First-principles data

1. Cu2Se (P-3m1, no. 164): MACE-MPA-0 (machine-learned potential) unit cell volume (Z = 1) 47.77 Å³
2. Cs2AgSbCl6 double perovskite: PBE volume of the unit cell (Z = 4) 1273 Å³
3. Ir2Co2NiAl5 (C2/m, no. 12): PET-OMat-S (machine-learned potential) unit cell volume 253.1 Å³, number of atoms in the cell 20
4. Ni2CuAl4 (R-3m): r2SCAN+rVV10 conventional cell volume (hexagonal axes) 308.9 Å³, number of atoms in the cell 21